r2SCAN run on (010)-oriented FeIr5 surface (Cm), thickness t = 6.8 Å finished: density of states within about 0.2 eV of the Fermi level = 1.141 states/eV per atom, spin polarisation near the Fermi level = -2.34 %, largest spin moment on one atom = 3.317 μB
PBEsol run on (001)-oriented NbCo surface (Pnma), thickness t = 5.0 Å finished: surface energy = 2.6 J/m²
r2SCAN run on In4Ga3P5Bi2 (R3m) finished: lattice constant a = 3.818 Å, lattice constant c = 72.43 Å, density = 6.761 g/cm³, mean distance to the nearest neighbour = 2.686 Å
r2SCAN+rVV10 run on NiSi2(111)–Hf(0001) interface (remark: this method failed its lab check) finished: work of separation = 3.58 J/m², work of adhesion (at most twice the metal's surface energy) = 3.58 J/m², contact angle = 49 degrees
HSE06 run on BiAl(BO3)2 (R-3c) finished: theoretical band gap = 5.5 eV
r2SCAN run on BeGaF5 (C2/c) finished: mean Bader basin volume (Be) = 1.3 Å³, mean Bader basin volume (Ga) = 6.3 Å³, mean Bader basin volume (F) = 14.8 Å³
r2SCAN run on La7Os4C9 (C2/m) finished: states at the Fermi level per eV per atom of its element (La 5d) = 0.44, states at the Fermi level per eV per atom of its element (La 4f) = 0.064, states at the Fermi level per eV per atom of its element (Os 5d) = 0.33, states at the Fermi level per eV per atom of its element (C 2p) = 0.095
r2SCAN run on Ba3Pd2Pt7 (R-3m) finished: formation energy = -0.7 eV per atom
HSE06 run on ZB indium phosphide, (O_{P}–V_{In}) defect complex (remark: O_P–v_In(+4) can rearrange into a lower defect; the host may rearrange around O_P–v_In(+4); O_P–v_In(+2) can rearrange into a lower defect; O_P–v_In can rearrange into a lower defect; the host may rearrange around O_P–v_In(+2); at or just beyond a band edge in HSE06) finished: transition level above valence band (+4/+2) = 0.00 eV, transition level below conduction band (+4/+2) = 1.35 eV
r2SCAN+U run on LiNi5CoO8 (Immm) finished: largest atomic moment = 1.65 μB, magnetisation = 0.00 T, lead of parallel spins over the best other order = -115 meV per magnetic atom
linear response in r2SCAN run on Sc2Mg3Ti2B12N (R3m) finished: electron-phonon coupling λ = 0.42
HSE06+D3(BJ) run on zirconium trisulfide (P21/m), -3% [010] uniaxial strain finished: theoretical smallest direct gap = 1.673 eV, energy relative to the unstrained cell = 9.077 meV/atom, uniaxial stress, positive in tension = -5.035 GPa [measured: unstrained ZrS3 (ZrSe3 type, P21/m): smallest direct gap 2.57 eV (single crystal, E perpendicular to b, optical absorption)]
r2SCAN+rVV10 shifted to the HSE06 gap run on C4H14Br2N2O (C2/c) finished: refractive index at long wavelengths = 1.68, electronic permittivity = 2.81, refractive index at 589 nm = 1.70, birefringence at long wavelengths = 0.047, birefringence at 589 nm = 0.050, Abbe number = 46
r2SCAN+rVV10 run on Bi2ScO4I (P4/mmm) finished: shear modulus = 44 GPa, Young's modulus = 111 GPa
r2SCAN and r2SCAN+rVV10 run on ordered Sr0.8Ca0.2Te (I4/mmm) finished: highest polar longitudinal frequency = 194 cm-1
r2SCAN with HSE06 band edges run on CaAg2O4 (I41/a), V_{Ag} finished: transition level above valence band (0/-1) = 1.98 eV, transition level below conduction band (0/-1) = 0.50 eV
r2SCAN+rVV10 run on NaPdH2F8 (P-1) finished: formation energy = -1.7 eV per atom
r2SCAN+rVV10 run on single-layer WSSe (S side down) on an IrO2(110) electrode finished: unrelaxed work of separation = 0.652 J/m², spacing = 2.06 Å, work function of the contact = 6.06 eV, change of vacuum level on adding the sheet = -1.47 eV
r2SCAN+U run on V2Mo3O14 (P1) finished: net magnetic moment = 0.0 μB per atom
r2SCAN + SOC run on Fe5Zn4 (I4/mmm) finished: magnetic anisotropy constant = 0.46 MJ/m³, magnetic anisotropy energy = 0.064 meV per magnetic atom, magnetic anisotropy field = 0.85 T, magnetic hardness parameter = 0.56, bound on the energy product = 363 kJ/m³, spin magnetisation = 1.35 T
r2SCAN+U run on ZnFe2F6 (P21/c) finished: hole mass (at 7° from a) = 29 m_e
r2SCAN+U run on FeRe3O12 (P63/m) finished: density = 4.08 g/cm³, energy above competing phases = 18 meV/atom
r2SCAN run on Ag6AuZn5 (Immm) finished: shear modulus = 24.3 GPa, Young's modulus = 68.0 GPa, Poisson ratio = 0.40, density = 10.2 g/cm³, hydrostatic bulk modulus = 110 GPa, universal anisotropy index = 8.0
r2SCAN run on Sr3O2(PO4) (Cmc21) finished: net magnetic moment = 0.0 μB per atom
r2SCAN run on TiRuRhB (F-43m) finished: density of states within about 0.2 eV of the Fermi level = 0.112 states/eV per atom, shear modulus (Hill average) = 97.69 GPa, Young's modulus (Hill average) = 261.0 GPa, elastic constant C11 = 444.9 GPa, elastic constant C12 = 175.6 GPa, elastic constant C44 = 78.63 GPa
r2SCAN+rVV10 run on Sn5Se7 (C2/m) finished: elastic constant (C46) = 1.0 GPa
HSE06 run on Ra2NpS6 (P42/nmc) finished: theoretical band gap = 2.1 eV
PBEsol run on Al2ScSn (P4/mmm) finished: lowest optical phonon at the zone centre (negative if imaginary) = 132.8 cm⁻¹, resistivity from phonons at 300 K (in the basal plane) = 13.10 μΩ cm, resistivity from phonons at 300 K (along c) = 11.24 μΩ cm, electron-phonon coupling constant λ = 0.501, electrons' mean free path at 300 K = 8.303 nm
PBEsol+DMFT run on (110)-oriented Co2Pt3 surface (I4/mmm), thickness t = 5.7 Å finished: largest lasting moment of a d shell in the paramagnet = 1.795 μB, largest instantaneous moment of a d shell = 1.984 μB
HSE06 run on beta-zinc oxalate finished: theoretical band gap = 5.2 eV
r2SCAN run on YNi3Sn2 (P-62m) finished: plasma frequency = 2.60 eV, rms Fermi velocity = 2.68 ×10⁵ m/s, resistivity times mean free path = 21.1 ×10⁻¹⁶ Ω m², lowest plasma frequency = 1.84 eV, highest plasma frequency = 3.67 eV, resistivity times mean free path along best axis = 11.1 ×10⁻¹⁶ Ω m²
HSE06 run on AuSb (P21/m) finished: volume = 22 Å³ per atom